1. ordered AlP₀.₅Sb₀.₅ in Pmc2₁, -1% biaxial strain in the (001) plane: r2SCAN lattice constant a 4.060 Å, lattice constant b 7.044 Å, lattice constant c 6.784 Å, density 3.538 g/cm³, mean distance to the nearest neighbour 2.438 Å, shortest distance from Al to its first shell of neighbours 2.367 Å